Within r²SCAN, monoclinic Ga2Mg3Ba in C2/m is found to have a B_0 of 39 GPa.
monoclinic Sn2MgBaTe4 in P2/m was studied in HSE06, where its computed E_g^dir equals 0.544 eV and its hole effective mass (harmonic mean over directions) equals 0.240 mₑ.
W on B's site in h-BN in P63/mmc (in the growth that favours it most) was studied in r2SCAN+rVV10 with HSE06 band edges, where its formation energy in the -3 charge state with the Fermi level at the valence band maximum equals 21.88 eV.
1L-MoTe2/Pt (110) was studied in r2SCAN+rVV10, where its unrelaxed work of adhesion equals 1.75 J m-2, its interfacial spacing equals 2.33 angstrom, its contact work function equals 5.41 eV and its vacuum level (VL) shift due to the added sheet equals -0.966 eV.
NiCuAl2 in P3m1 was studied in SevenNet-l3i5 (machine-learned potential), where its lowest optical phonon frequency at Γ (imaginary shown as negative) equals 99.49 1/cm.
Al on Ga's site next to P on N's site in wurtzite GaN in P63mc was studied in HSE06 (remark: shallow levels aren't counted), where its highest stable charge state q_max equals 1 e and its most negative stable charge state equals 0 e.
Ba4SeTe3 in Cmmm (-1.6% biaxial strain in the (001) plane) was studied in PBEsol, where its low-frequency dielectric constant equals 13.3.
Within r2SCAN+rVV10 shifted to the HSE06 gap, K2IF in P4/nmm is found to have an absorption threshold for vertical transitions at α = 1 μm⁻¹ of 5.46 eV, a computed optical absorption onset relative to E_g of 0.03 eV, an absorption threshold for vertical transitions at α = 10 μm⁻¹ of 5.92 eV, an absorption coefficient at 589 nm from direct transitions of 0.00 per μm and an ideal solar conversion efficiency of a 0.5 micron thick PV cell without phonon-assisted absorption of 0.0 %.
Within r2SCAN+rVV10, C13H14Br2Ti in C2/c is found to have an elastic tensor component C44 of 7.1 GPa, an elastic tensor component C55 of 7.0 GPa, an elastic tensor component C66 of 5.1 GPa, an elastic tensor component C15 of 1.9 GPa, an elastic tensor component C25 of -4.0 GPa and an elastic tensor component C35 of -1.9 GPa.
orthorhombic Cu2MgLa6 in Immm was studied in r²SCAN, where its orbital-resolved DOS at E_F for La 5d (eV⁻¹ per La atom) equals 1.16, its orbital-resolved DOS at E_F for La 4f (eV⁻¹ per La atom) equals 0.12 and its orbital-resolved DOS at E_F for Cu 3d (eV⁻¹ per Cu atom) equals 0.092.
Within r²SCAN, tetragonal Zn5Ag3Sr2 in P-4m2 is found to have a R(450 nm) of 72 %, a R(550 nm) of 78 %, a R(633 nm) of 80 % and a R(650 nm) of 79 %.
monoclinic Sc6Sb3As2Te in C2/m was studied in r²SCAN, where its interband ε_2 at 0.5 eV equals 2.2, its interband ε_2 at 0.75 eV equals 6.3, its interband ε_2 at 1 eV equals 10, its interband ε_2 at 1.25 eV equals 12, its interband ε_2 at 1.5 eV equals 12 and its interband ε_2 at 2 eV equals 12.
A random alloy of In0.104Ga0.896Se in P-6m2 was studied in r2SCAN+rVV10, where its cell volume per atom equals 25.1 Å^3/atom.
Within r²SCAN, NaAmW2O8 in I-4 is found to have a spin splitting between the valence band edges of 1.84 eV and an absolute difference between majority- and minority-spin CBM energies of 1.89 eV.
Within r2SCAN+U, Cu2MnTi3(PO4)6 in P1 is found to have an energy above hull (E_hull) of 40 meV/atom and a mass density of 3.38 g/cc.
Within PBEsol, RbSnGaF6 in P1 is found to have a Debye temperature (elastic) of 210.5 K.
hexagonal Al2Pd4YCa in P-6m2 was studied in r²SCAN, where its B_0 equals 83 GPa.
Within HSE06, tetragonal MoCdTeO6 in P-421m is found to have a computed E_g^dir of 4.41 eV, a computed electronic band gap E_g with SOC included of 4.28 eV and a computed direct gap E_g,dir with spin-orbit coupling included of 4.37 eV. Measurements on it find a band gap of 3.59 eV (tetragonal).
tetragonal BVO4 in I41/amd was studied in PET-MAD-S 1.6 (machine-learned potential), where its cell volume per atom equals 8.0 Å^3/atom.
Within r²SCAN, the point defect Sb_Si in tetragonal Rh4YSi2 in P42/mnm (1 in 8) is found to have a D(E) averaged from about 0.4 eV below to about 0.4 eV above E_F of 0.595 states/eV per atom.
C11H9N3O4 in P21/m was studied in r2SCAN+rVV10, where its shear modulus μ equals 9.4 GPa, its elastic modulus (E) equals 24.9 GPa, its Poisson coefficient equals 0.33, its mass density equals 1.64 g/cc, its bulk modulus (K) equals 17.4 GPa and its Ranganathan–Ostoja-Starzewski anisotropy index equals 34.
Within PBEsol, TeS in P1 (at 1.5 GPa) is found to have a relative volume variation of -5.230 %.
tetragonal Sn4AuPt3La2 in P-4m2 was studied in r²SCAN, where its bandwidth of hyperbolic dispersion equals 0.00 eV and its mean interband ε″ (800–2500 nm) equals 25.
Within r²SCAN, tetragonal ZnPtPdHf in I-4m2 is found to have an unscreened Drude plasma energy of 2.32 eV, a lowest principal unscreened plasma frequency of 1.33 eV, a lowest volume plasmon energy E_p of 13.44 eV, an opaque-surface solar absorptance α_sol of 45 %, a visible light transmission (VLT) through a 10 nm film of 21 % and a bandwidth of hyperbolic dispersion of 0.00 eV.
Within r²SCAN, Rb3K5H8 in R-3m (remark: without LO-TO splitting) is found to have a highest phonon wavenumber at q = 0 (without LO–TO splitting) of 774 1/cm.
matlockite-type BaClF (at 600 K) was studied in r²SCAN, where its lattice thermal conductivity κ_L in the a direction equals 1.6 W m-1 K-1, its lattice thermal conductivity κ_l in the b direction equals 1.6 W m-1 K-1 and its κ_L along c equals 1.1 W m-1 K-1.
Within PBEsol, rhombohedral Al2Ag2Co in R3m (spins alternating (0001) planes) is found to have a cell volume per atom of 14.7 Å^3/atom.
Within r2SCAN+rVV10, monoclinic ThTlSe2Cl in P21/m is found to have an electric field gradient (EFG) V_zz at chlorine nuclei of 2.77 ×10²¹ V/m², an asymmetry parameter of the electric field gradient at Cl of 0.36, a magnitude of e²qQ/h at the Cl site of 5.46 MHz and a highest Cl NQR frequency of 2.79 MHz.
Within r²SCAN, trigonal Al5InN6 in P3m1 (-1% biaxial strain in the (0001) plane) is found to have an electron effective mass m* of 0.45 mₑ.
GeSbP in Pm was studied in r2SCAN + spin-orbit coupling, where its spin splitting of the valence band equals 53 meV and its spin splitting of the conduction band equals 10 meV.
monoclinic Bi2Sr2O5 in P21/m was studied in HSE06, where its computed E_g^dir equals 3.28 eV, its computed electronic band gap E_g with SOC included equals 3.17 eV and its computed direct gap E_g,dir with spin-orbit coupling included equals 3.23 eV.
Within r2SCAN+rVV10, Eu(NH3)2Br2 in C2/m is found to have a hydrogen 1s occupation number per atom of 0.5, a VBM-referenced center of mass of the occupied H 1s partial DOS of -9.79 eV, a bromine 4p occupation number per atom of 5.5 and a VBM-referenced center of mass of the occupied Br 4p partial DOS of -4.87 eV.